First-principles data

DFT-r2SCAN run on tetragonal La8GeP5 [I-4] finished: first-stage gravimetric Mg uptake capacity = 1.3 %